First-principles data

r2SCAN+rVV10 gives Cs6YS4 [P63mc] an electron count per formula unit in the interstitial region of 0.18. r2SCAN meta-GGA gives Sc6In2B [Fm-3m] an electron count per formula unit in the interstitial region of 0.63. r2SCAN meta-GGA predicts that Ca₉Fe₂N₈ [No. 12] has an electron count per formula unit in the interstitial region of 0.52. r2SCAN meta-GGA gives Y₅Ni₂Au [No. 140] an electron count per formula unit in the interstitial region of 0.05. r2SCAN meta-GGA predicts that Y10FeAl3 [P63/mmc] has an electron count per formula unit in the interstitial region of 0.82. r2SCAN meta-GGA predicts that Y₅Cu₂Sb [No. 140] has an electron count per formula unit in the interstitial region of 0.28. r2SCAN meta-GGA predicts that Sc₃MgRh [No. 12] has an electron count per formula unit in the interstitial region of 0.13. r2SCAN meta-GGA gives La₁₂Ru₆Sn [No. 204] an electron count per formula unit in the interstitial region of 0.55. r2SCAN meta-GGA gives Sc₈N₅ [No. 166] an electron count per formula unit in the interstitial region of 2.00. r2SCAN meta-GGA predicts that YZr₈ [No. 139] has an electron count per formula unit in the interstitial region of 0.04. r2SCAN meta-GGA predicts that Ba₅AgZn₂ [No. 140] has an electron count per formula unit in the interstitial region of 0.07. r2SCAN meta-GGA gives La₁₀Ge₃P₃ [No. 189] an electron count per formula unit in the interstitial region of 0.50. r2SCAN meta-GGA gives Cs₄Au₂Cl [No. 43] an electron count per formula unit in the interstitial region of 0.20. r2SCAN meta-GGA gives face-centered cubic rubidium an electron count per formula unit in the interstitial region of 0.04. r2SCAN meta-GGA predicts that Ce2Pa2O7 [Fd-3m] has an electron count per formula unit in the interstitial region of 0.03. r2SCAN meta-GGA gives BaCa2MgRh [P4/mmm] an electron count per formula unit in the interstitial region of 0.05. r2SCAN meta-GGA gives Os₃Be₁₇ [No. 204] an electron count per formula unit in the interstitial region of 1.46. r2SCAN meta-GGA gives Y₃Al [No. 194] an electron count per formula unit in the interstitial region of 0.26. r2SCAN meta-GGA gives Sc5Ni2As [I4/mcm] an electron count per formula unit in the interstitial region of 0.21. r2SCAN meta-GGA gives Ho₆Cu₁₆Al₇ [No. 225] an electron count per formula unit in the interstitial region of 0.19. r2SCAN meta-GGA predicts that Cs₄Rb₂AuO [No. 8] has an electron count per formula unit in the interstitial region of 0.11. r2SCAN meta-GGA predicts that Rh₂CuAl₈ [No. 12] has an electron count per formula unit in the interstitial region of 0.34. r2SCAN meta-GGA gives Ca₁₃Mg₂ [No. 2] an electron count per formula unit in the interstitial region of 0.79. r2SCAN meta-GGA predicts that YO [Pmmn] has an electron count per formula unit in the interstitial region of 0.05.